formula  symmetry  method  Bader partial charge averaged over Yb sites [e]  Bader partial charge averaged over Cd sites [e]  Bader partial charge averaged over S sites [e]  Bader partial charge averaged over O sites [e]
Yb2CdO2(SO4)  P-1  DFT (r2SCAN)  1.90  0.67  4.11  -1.43